DFT results

HfSi2N4 (No. 74) | DFT-r2SCAN | volume of the unit cell (Z = 4): 279.5 Å³ | volume per atom: 9.980 Å³
NbRh8 (I4/mmm) | DFT-PBEsol | cell volume: 249.5 Å³ | number of atoms in the cell: 18
magnesium mercury telluride (MgHgTe2) (No. 115) | WC | cell volume: 135.7 Å³ | number of formula units Z: 1 | volume per atom: 33.93 Å³
GaMgAsO (No. 29) | MACE-MPA-0 (machine-learned potential) | conventional cell volume: 278.4 Å³ | number of atoms in the cell: 16